Simulation summary

1. Ba2F8V (C2/m): r2SCAN+U hole effective density of states (Nv) at room temperature 5e+20 per cm³, splitting between the top valence band and the next same-spin band 2.07 eV, E_VBM − E_VBM(opposite spin) 2.16 eV
2. Ac3CoO6 (Cmc21): r2SCAN+U hole effective density of states (Nv) at room temperature 3.1e+20 per cm³, splitting between the top valence band and the next same-spin band 0.00 eV, E_VBM − E_VBM(opposite spin) 0.31 eV
3. Rb2CeBr8 (C2/m): r2SCAN+rVV10 hole effective density of states (Nv) at room temperature 1.6e+20 per cm³, E(VB) − E(VB−1) 0.43 eV
4. AgMn2PaO6 (R3): r2SCAN+U hole effective density of states (Nv) at room temperature 5.5e+19 per cm³, splitting between the top valence band and the next same-spin band 0.16 eV, E_VBM − E_VBM(opposite spin) 0.46 eV
5. CrNbO4 (I-4m2): r2SCAN+U hole effective density of states (Nv) at room temperature 8.4e+19 per cm³, splitting between the top valence band and the next same-spin band 0.39 eV, E_VBM − E_VBM(opposite spin) 1.51 eV
6. Fe2MgO6Sb (P1): r2SCAN+U hole effective density of states (Nv) at room temperature 1.1e+21 per cm³, splitting between the top valence band and the next same-spin band 1.80 eV, E_VBM − E_VBM(opposite spin) 1.08 eV
7. Mn3FeS4 (P-43m): r2SCAN meta-GGA hole effective density of states (Nv) at room temperature 1.6e+20 per cm³, splitting between the top valence band and the next same-spin band 0.77 eV, E_VBM − E_VBM(opposite spin) 0.77 eV
8. F13K2 (P-1): r2SCAN meta-GGA hole effective density of states (Nv) at room temperature 1.5e+21 per cm³, splitting between the top valence band and the next same-spin band 0.13 eV, E_VBM − E_VBM(opposite spin) 0.00 eV
9. NaO8PuW2 (I-4): r2SCAN meta-GGA hole effective density of states (Nv) at room temperature 1.9e+21 per cm³, splitting between the top valence band and the next same-spin band 0.29 eV, E_VBM − E_VBM(opposite spin) 2.99 eV
10. F6IrNi (R-3): r2SCAN+U hole effective density of states (Nv) at room temperature 1.3e+21 per cm³, splitting between the top valence band and the next same-spin band 0.00 eV, E_VBM − E_VBM(opposite spin) 0.17 eV
11. Br6LiNaPu (P-31c): r2SCAN+rVV10 hole effective density of states (Nv) at room temperature 1.4e+20 per cm³, splitting between the top valence band and the next same-spin band 0.03 eV, E_VBM − E_VBM(opposite spin) 0.41 eV
12. MnO6Ra2U (Fm-3m): r2SCAN+U hole effective density of states (Nv) at room temperature 6.9e+20 per cm³, splitting between the top valence band and the next same-spin band 0.00 eV, E_VBM − E_VBM(opposite spin) 1.35 eV
13. BrCe2ClO2 (P4mm): r2SCAN+U hole effective density of states (Nv) at room temperature 5.2e+20 per cm³, splitting between the top valence band and the next same-spin band 0.08 eV, E_VBM − E_VBM(opposite spin) 2.59 eV
14. BFeH2O6P (P3221): r2SCAN+U hole effective density of states (Nv) at room temperature 9.5e+20 per cm³, splitting between the top valence band and the next same-spin band 0.00 eV, E_VBM − E_VBM(opposite spin) 1.30 eV
15. Eu3O14Sb3Zn2 (R-3m): r2SCAN meta-GGA hole effective density of states (Nv) at room temperature 1.7e+20 per cm³, splitting between the top valence band and the next same-spin band 0.00 eV, E_VBM − E_VBM(opposite spin) 0.30 eV
16. CoCrF6Tl (Cm): r2SCAN+U hole effective density of states (Nv) at room temperature 1.1e+21 per cm³, splitting between the top valence band and the next same-spin band 0.01 eV, E_VBM − E_VBM(opposite spin) 0.64 eV
17. AmO6SbSr2 (P21/c): r2SCAN meta-GGA hole effective density of states (Nv) at room temperature 1e+20 per cm³, splitting between the top valence band and the next same-spin band 0.02 eV, E_VBM − E_VBM(opposite spin) 2.58 eV
18. Ce4O3Cl4 (Pmm2): r2SCAN+U hole effective density of states (Nv) at room temperature 1.3e+20 per cm³, splitting between the top valence band and the next same-spin band 1.01 eV, E_VBM − E_VBM(opposite spin) 0.05 eV
19. Co3(C4O4)2(OH)2 (C2/m): r2SCAN meta-GGA hole effective density of states (Nv) at room temperature 1.4e+20 per cm³, splitting between the top valence band and the next same-spin band 0.25 eV, E_VBM − E_VBM(opposite spin) 0.31 eV